Simulation summary

crystal & space group & method & bulk modulus [GPa] \\
\hline
Co3PdNi2 & P2/m & EAM (force field) & 171 \\